With r2SCAN, we obtain for Rh5 Ru1 Zr6 in #65 an average QTAIM atomic volume of Zr of 13.5 Å^3, an average QTAIM atomic volume of Ru of 21.7 Å^3 and an average QTAIM atomic volume of Rh of 21.7 Å^3.

With r2SCAN, we obtain for B6 P1 Sb5 in #157 (+3% shear strain between [11-20] and [0001]) (remark: doubtful) an εs of 11.1.